Computed values

When a (0001)-oriented surface of Ba13Au14Bi14 (No. 147) is calculated with r2SCAN, the surface energy is 0.6 J/m2.
When the (001) surface of Mg3Ag2Ga9 (Immm) is calculated with r2SCAN, the surface energy is 0.7 J/m2.
When a (11-2)-oriented surface of Mg2TeO5 (No. 15) is calculated with r²SCAN+rVV10, the surface energy is 1.4 J/m2.
We ran HSE06 on the (001) surface of RhTaO4 (P2/c) (10.2 Å film) and found that its surface energy is 1.7 J/m2.